## AmGdRa2O6 (Fm-3m)
r2SCAN results
largest spin moment within a sphere: 6.83 μB

## Be2SnSiAs4 (I-4), (101) surface, ending in Be over As and Sn and, on the other side, ending in As over Be and As
r2SCAN results
mean surface energy: 1.07 J/m²
mean tensile surface stress averaged over directions: 1.0 N/m

## Hf3Co2Si4 (C2/m), (110) surface plane, 14.2 Å thick layer
HSE06 results
theoretical band gap: 0.00 eV

## hexagonal lanthanum(III) oxide
HSE06 results
theoretical band gap: 5.29 eV
lab value: band gap 6.0 eV